{"formula": "orthorhombic C4N4S4Cl2", "sg": "Pbca, no. 61", "xc": "r2SCAN+rVV10", "effective hole mass parallel to b [m0]": 1.2, "hole mass parallel to the c-axis [m0]": 1.7, "a-axis hole mass m_h,a [m0]": 6.2}
{"formula": "hexagonal Tl3Ga9O2S13", "sg": "P-6, no. 174", "xc": "r2SCAN", "m_e* [m0]": 1.10}
{"formula": "K4CuTeO6", "sg": "P-1", "xc": "r2SCAN+U", "remark": "the magnetic order is undecided", "largest atomic magnetic moment [Bohr magnetons]": 0.68, "magnetisation μ_0M [T]": 0.00, "energetic preference for ferromagnetism over the lowest-lying alternative ordering [meV per magnetic atom]": 0.0}
{"formula": "Ag12Ti5SnS18", "sg": "C2221", "case": "Cl on S's site", "xc": "r2SCAN+rVV10, against HSE06's band edges", "remark": "with a trapped carrier that spread in a larger cell", "depth of the defect's deepest level from the nearer band edge [eV]": 0.21, "E_C − E_D of the dopant [eV]": 0.21}
{"formula": "Co2Ni2Rh", "sg": "C2/m", "xc": "r2SCAN", "formation energy per atom [eV/atom]": 0.01}
{"formula": "HfOS", "sg": "P4/nmm", "xc": "a fit to the RPA's screening (on r2SCAN's bands)", "inverse screening radius [Å⁻¹]": 1.48}
{"formula": "orthorhombic ZrNiIr", "sg": "Imma, no. 74", "case": "(013) facet, without spin polarization", "xc": "r2SCAN", "surface formation energy [J m-2]": 2.26}
{"formula": "rhombohedral AuGaSe2", "sg": "R-3m, no. 166", "xc": "PET-OMat-S (machine-learned potential)", "lowest ω_opt(Γ) (< 0 if imaginary) [1/cm]": 40.11}
{"formula": "tetragonal barium zirconium oxide", "sg": "I4/mcm, no. 140", "case": "neutral oxygen vacancy, Wyckoff 4a, (x, y, z) = (0, 0, 0.25), O-rich chemical potentials", "xc": "r2SCAN", "energy of formation [eV]": 7.01}
{"formula": "MgSn2Sb2", "sg": "Cmc21", "xc": "r2SCAN, intrinsic part, bands filled at 300 K", "unconventional spin Hall conductivity (r²SCAN, spin polarisation along the spin flow) [ħ/e S/cm]": 75, "spin Hall conductivity (r2SCAN) [ħ/e S/cm]": 156}
{"formula": "L12 VPt3", "case": "(311) facet, 7.0 Å thick film", "xc": "PBEsol", "net magnetization [μB per atom]": 0.12}
{"formula": "tetragonal disodium tetrasulfide", "sg": "I-42d, no. 122", "case": "bromine substitutional on sulfur, Wyck. 16e, frac. coords 0.03 0.25 0.3, defect's lowest-energy growth limit", "xc": "r2SCAN with HSE06 band edges", "formation energy at the VBM for charge state +1 [eV]": 0.55, "formation energy at the VBM for charge state 0 [eV]": 0.65, "formation energy at the VBM for charge state -1 [eV]": 2.34}
{"formula": "Li3FeF6", "sg": "Pna21", "xc": "r2SCAN+U shifted to the HSE06 gap", "refractive index in the long-wavelength limit": 1.47, "ion-clamped dielectric constant": 2.15, "RI at 589 nm": 1.48, "static electronic birefringence": 0.023, "birefringence at a wavelength of 589 nm": 0.025, "Abbe's number": 56}
{"formula": "rhombohedral Bi4Se3", "sg": "R-3m, no. 166", "xc": "HSE06+D3", "formation energy per atom [eV/atom]": -0.29}
{"formula": "triclinic C4H5N3O5", "sg": "P-1, no. 2", "case": "-3.6% (001) biaxial strain, out-of-plane dimension fixed", "xc": "rVV10", "remark": "doubtful", "reciprocal of the direction-averaged inverse hole effective mass [m0]": 3.735}
{"formula": "tetragonal MgP2", "sg": "P43212, no. 96", "case": "magnesium vacancy", "xc": "r2SCAN with HSE06 band edges", "remark": "further charges may be stable", "luminescence band width at 300 K for capture of a hole by the defect with charge -2 [eV]": 0.21}
{"formula": "orthorhombic ScCuSi2", "sg": "Cmcm, no. 63", "xc": "r2SCAN", "G [GPa]": 58.8, "Young's modulus [GPa]": 151, "transverse contraction ratio": 0.29, "ρ_calc [g/cm^3]": 4.44, "incompressibility K [GPa]": 115, "A^U": 0.22}
{"formula": "rhombohedral BaMg2Zn4Al", "sg": "R-3m, no. 166", "xc": "r2SCAN", "principal EFG component V_zz at the Ba site [×10²¹ V/m²]": -5.23, "electric field gradient asymmetry η at the barium nucleus": 0.00, "modulus of the barium nuclear quadrupole coupling e²Qq/h [MHz]": 29.8, "highest pure quadrupole resonance frequency of barium [MHz]": 14.9, "principal EFG component V_zz at the Mg site [×10²¹ V/m²]": 0.99, "electric field gradient asymmetry η at the magnesium nucleus": 0.00}
{"formula": "wurtzite AlN", "sg": "P63mc", "measured": "shear modulus 126 GPa (ceramic, hot-pressed), Young's modulus 300 GPa (wurtzite, ceramic)", "xc": "r2SCAN+rVV10", "G [GPa]": 132, "Young's modulus [GPa]": 328}
{"formula": "rhombohedral YIn3B4O12", "sg": "R32, no. 155", "case": "at 16 GPa", "xc": "PBEsol", "remark": "doubtful", "reciprocal of the direction-averaged inverse hole effective mass [m0]": 2.149}
{"formula": "cubic PuAl3", "sg": "Pm-3m, no. 221", "case": "under biaxial strain of +1.5% in the (001) plane", "xc": "PBEsol", "calculated electronic band gap [eV]": 0.00}
{"formula": "trigonal Y3PdNiCuAl3", "sg": "P3, no. 143", "case": "neutral antisite nickel on the aluminum sublattice, vs. pure elements, 27 atoms/cell", "xc": "PBEsol", "energy of formation [eV]": 0.94}
{"formula": "tetragonal LaAuAsO", "sg": "P4/nmm, no. 129", "xc": "r2SCAN", "D(E_F) with spin-orbit interaction [per eV per atom]": 0.58}
{"formula": "monoclinic C12H13BN8", "sg": "P21, no. 4", "xc": "r2SCAN with spin–orbit coupling", "r2SCAN E_g w/ SOC [eV]": 4.28}